Computed values

In2Te3 (Imm2) | r²SCAN with spin–orbit coupling (remark: The undoped crystal's own electrons and holes change the coefficient by 10 μV/K or more up to 10¹⁸ per cm³ at 600 K and up to 10¹⁹ at 900 K, and the second set's often at heavier doping and lower temperature too. Those values, of which some even have their sign reversed, hang on the gap, and on giving electrons and holes the same relaxation time. r2SCAN usually makes a gap too narrow. HSE06 gives these bands a gap of 0.86 eV) | undoped conductivity over relaxation time (c, 300 K): 2.8e-05 ×10¹⁸ per Ω m s | undoped conductivity over relaxation time (c, 600 K): 0.018 ×10¹⁸ per Ω m s | undoped conductivity over relaxation time (c, 900 K): 0.21 ×10¹⁸ per Ω m s
monoclinic K$_{3}$BP$_{2}$ (C2/c) | r²SCAN+rVV10 | bulk modulus: 22 GPa
triclinic CuSe$_{6}$F$_{2}$ (P$\bar{1}$) | r²SCAN+rVV10 | electron mass (at 9° from [01−1]): 0.99 m_e | electron mass (at 10° from [1−1−1]): 3.5 m_e | electron mass (at 21° from the normal to the bc plane): 6.0 m_e
orthorhombic Li$_{4}$SiSe$_{4}$ (Cmcm) | r2SCAN | nearest neighbours (Si–Se): 2.27 Å | nearest neighbours (Li–Se): 2.47 Å
rhombohedral K$_{3}$Co$_{2}$Br$_{8}$ (R$\bar{3}$m) | r2SCAN | Curie Weiss temperature: 2.3 K
Sr2CrSbO6 (C2/m), neutral Cr vacancy, Cr-rich | r²SCAN+U | defect formation energy: 8.34 eV
tetragonal Cs$_{4}$Hg$_{3}$Br$_{10}$ (I4/mmm) | r²SCAN+rVV10 | energy of formation: -1.28 eV/atom
BaGa2Si2O8 (C2/c), Si vacancy, site 8f at 0.08 0.36 0.52, in the growth that favours it most | r²SCAN with HSE06 band edges (remark: further charges may be stable) | formation energy with Fermi level at valence band top (charge -4): 21.12 eV
monoclinic barium titanate (P2$_{1}$/m), hole-type charge carriers | HSE06 with spin–orbit coupling | Seebeck coefficient at 900 K (doping 1e+18 per cm³): 802 μV/K | Seebeck coefficient at 900 K (doping 1e+19 per cm³): 603 μV/K | Seebeck coefficient at 900 K (doping 1e+20 per cm³): 406 μV/K | Seebeck coefficient at 900 K (doping 1e+21 per cm³): 215 μV/K
TiMnRhPb (F-43m) | optB88-vdW | lowest optical phonon at the zone centre (negative if imaginary): 171.9 cm⁻¹
chalcopyrite-type BeSiP$_{2}$, (102) face | r2SCAN | surface energy: 1.27 J/m2
hexagonal Hf$_{4}$C$_{2}$SeS (P$\bar{6}$m2) | r2SCAN | interband ε2 (0.5 eV): 38 | interband ε2 (0.75 eV): 33 | interband ε2 (1 eV): 33 | interband ε2 (1.25 eV): 29 | interband ε2 (1.5 eV): 24 | interband ε2 (2 eV): 12